Calculated properties

| Crystal | Space group | Method | Result |
|---|---|---|---|
| ZrW2O8 | P-3m1 | rev-vdW-DF2 | net magnetisation 0.00 μB per formula unit |
| Hf13Ge2N12 | R-3m | r²SCAN | total magnetic moment 0.00 μB per formula unit |
| EuYbI4 | P2/m | r2SCAN+rVV10 | total magnetic moment per formula unit 7.00 μB |
| CaMg15Sn16O48 | R3 | r2SCANh | net magnetisation 0.00 μB per formula unit |
| MnV2O5 | Cmcm | r2SCAN+U | total spin moment 0.00 μB per formula unit |
| V12CoAl3 | Pmmm | r²SCAN | net magnetic moment 0.00 μB per formula unit |
| CsRbCr2Cl6 | P4/mmm | r2SCAN+rVV10 | net moment per formula unit 8.0 μB |
| W6Re2PtC7 | R-3m | r²SCAN | total magnetic moment 0.00 μB per formula unit |